| Compound | Symmetry | System | Functional | Remark | Result |
|---|---|---|---|---|---|
| RuMo2 | Cmme | - | DFT-PBEsol | - | volume per atom 14.8 Å³ per atom |
| Ho2CN2O2 | P-3m1 | - | DFT-HSE06 | doubtful: the cells may be in different spin or electronic states, so their differences needn't come from the stated change | m_h* (harmonic average over directions) 2.870 m0; largest atomic spin magnetic moment 3.946 μB |
| PdRuSc2 | P4/mmm | - | rMS-RPBEl | - | E_f -0.80 eV/atom |
| Pnma LaRhO3(001) on Fddd Ag2SO4(011) | - | - | r²SCAN+rVV10 | - | work per unit area to separate the interface into two free surfaces 1.42 J m-2; minimum interfacial distance 2.22 Å; interface dipole 0.22 eV |
| PtFe2 | Fd-3m | spin-parallel state | HSEsol | - | largest atomic spin magnetic moment 2.948 μB |
| Ti2MnB2 | Cmmm | - | DFT-PBEsol | - | E_f -0.79 eV/atom |
| PdMg11Ca | C2/m | neutral missing magnesium atom (VMg) (next to 1 Ca, 12 Mg and 1 Pd), 52-atom simulation cell | DFT-PBEsol | - | average DOS within approximately ±0.4 eV of the Fermi level 0.492 states/eV per atom |
| ordered In0.5Ga0.5 | P2_1/m | - | DFT-r2SCAN | - | plasma energy ħω_p 9.06 eV; Fermi-surface rms average of v_F 14.2 ×10⁵ m/s; product of electrical resistivity ρ and carrier mean free path λ 8.87 ×10⁻¹⁶ Ω m²; minimum plasma energy ħω_p 8.25 eV; largest principal value of ω_p 10.32 eV; electrical resistivity times electron mean free path (ρ·λ) for transport along the best axis 6.86 ×10⁻¹⁶ Ω m² |